| Crystal | Symmetry | Method | Remark | Result |
|---|---|---|---|---|
| triclinic ScZrF7 | P1 | DFT-r2SCAN | - | total magnetic moment 0.00 μB/formula unit |
| tetragonal CrRu2Ni9 | P4/mmm | DFT (LDA) | another spin order may be lower | magnetic moment per formula unit 2.28 μB |
| NaDyPb6 | P4/mmm | DFT-r2SCAN | 4f moments left out | net magnetic moment per formula unit 0.00 μB |
| cubic Fr2RbSb | F-43m | r2SCAN+rVV10 | - | total magnetic moment 0.00 μB per formula unit |
| cubic Gd3Al | Pm-3m | DFT-r2SCAN | - | total spin moment 23.18 μB/formula unit |
| hexagonal MgZr | P-6m2 | DFT-r2SCAN | - | total spin moment 0.00 μB/formula unit |
| Ca3As2 | P-3m1 | r2SCAN+rVV10 | - | magnetic moment per formula unit 0.00 μB |
| orthorhombic TaCoNi2 | Pmmn | DFT-r2SCAN | - | magnetic moment 0.00 μB/formula unit |
| rhombohedral TiV3O6 | R3 | DFT-r2SCAN | other calculations of this phase find no net moment | net moment 7.0 μB per formula unit |
| LaTaON2 | Pna21 | DFT-PBE | - | total spin moment per formula unit 0.00 μB |
| orthorhombic FeAl4 | Pmmn | DFT-r2SCAN | - | magnetic moment 0.00 μB/formula unit |
| tetragonal WCo2Pt | I-4m2 | DFT-r2SCAN | - | total magnetic moment 2.57 μB/formula unit |